Calculated properties

Compound; Symmetry; Method; Remark; Result
CdGa₄As₄S; R3m, rhombohedral; PET-OMat-S (machine-learned potential); -; "volume of the unit cell (hexagonal axes) 727.6 Å³; number of atoms in the cell 30"
SbO(AsO4); C2/c; r²SCAN; -; "unit cell volume (28 atoms) 375.8 Å³; volume per atom 13.42 Å³"
Tb₅Al₄C₆H₂; R-3m, rhombohedral; r²SCAN; -; "cell volume (hexagonal axes) 698.7 Å³; number of atoms in the cell 51; volume per atom 13.70 Å³"
CsK₇Si₈ (cesium potassium silicide); Pa-3, cubic; r²SCAN+rVV10; -; unit-cell volume (64 atoms) 2136 Å³
CsK₂As₆P₅; P1, triclinic; r²SCAN; -; "unit-cell volume 443.1 Å³; number of formula units Z 1"
PtTe₂O₈; C2/m, monoclinic; r²SCAN+rVV10; doubtful: two programs disagree under rev-vdW-DF2; "unit-cell volume 312.9 Å³; number of formula units Z 2"
Ba₂ZnF₆ (barium zinc fluoride); Cmce, orthorhombic; HSE; -; "conventional cell volume 553.0 Å³; number of formula units Z 4"
B4N3P; P-6m2; r²SCAN+D3(BJ); -; "unit-cell volume 85.65 Å³; number of atoms in the cell 8"
Zr₃TiO₆Se₂; Pm, monoclinic; SevenNet-l3i5 (machine-learned potential); -; "unit cell volume 187.0 Å³; number of formula units Z 1"
CdNiCr₃O₈ (cadmium nickel chromium oxide); R-3m, rhombohedral; PBE+U; -; "cell volume V (hexagonal axes) 499.2 Å³; number of atoms in the cell 39; volume per atom 12.80 Å³"
Li3USn2Se6; C2/m; r²SCAN; -; unit cell volume (24 atoms) 582.0 Å³
Zr-Ag-Zn compound ZrAgZn; P-62m, hexagonal; N12; -; "volume of the unit cell 162.6 Å³; number of atoms in the cell 9"